Calculated properties

## Ca3SiO in Pnma, Si 2p3/2 core level
DFT-HSE06 results
binding energy from the valence band top: 98.06 eV

## ZrSe2 in P-3m1, temperature: 600, bands: hse06, carriers: electrons, doping: 19
strained cells' levels (r2SCAN, without spin-orbit coupling) results
electrons' deformation potential: 3.2 eV

## HfWO4(1-11) slab in P-1
DFT-r2SCAN results
surface ionization energy: 4.7 eV

## KMg2F5 in Immm
DFT-r2SCAN results
mean electron effective mass: 0.53 electron masses